Compound	Symmetry	Method	Result
triclinic Li$_4$Fe$_2$SiO$_7$	P-1	HSE	largest sphere-integrated Fe moment magnitude 3.94 μB; largest sphere-integrated O moment magnitude 0.18 μB
CsCuMn2Cl8	P-3	HSE	largest sphere-integrated Mn moment magnitude 4.20 μB; largest sphere-integrated Cu moment magnitude 0.76 μB; largest sphere-integrated Cl moment magnitude 0.10 μB
KLiIrBr6	P-31c	HSE	largest sphere-integrated Ir moment magnitude 0.60 μB
monoclinic FrCuCl$_3$	C2/c	HSE	largest sphere-integrated Cu moment magnitude 0.67 μB; largest sphere-integrated Cl moment magnitude 0.13 μB
monoclinic NaNi(SO$_4$)F	C2/c	HSE	largest sphere-integrated Ni moment magnitude 1.73 μB
monoclinic SrCr$_3$(P$_2$O$_7$)$_2$	P2$_1$/c	HSE	largest sphere-integrated Cr moment magnitude 3.18 μB
orthorhombic CuNiCrO$_4$	Imma	HSE	largest sphere-integrated Cr moment magnitude 2.32 μB; largest sphere-integrated Ni moment magnitude 1.25 μB; largest sphere-integrated Cu moment magnitude 0.76 μB; largest sphere-integrated O moment magnitude 0.16 μB
tetragonal KCoO$_2$	I-42d	HSE	largest sphere-integrated Co moment magnitude 2.85 μB
monoclinic AgCu$_2$SnF$_8$	C2/m	HSE	largest sphere-integrated Cu moment magnitude 0.44 μB
Na4FeO3	Cc	HSE	largest sphere-integrated Fe moment magnitude 3.31 μB; largest sphere-integrated O moment magnitude 0.14 μB
monoclinic Ti$_2$O$_2$F$_3$	Cc	HSE	largest sphere-integrated Ti moment magnitude 0.65 μB
monoclinic Fe$_3$V$_5$O$_{16}$	P2	HSE	largest sphere-integrated Fe moment magnitude 3.99 μB; largest sphere-integrated V moment magnitude 0.78 μB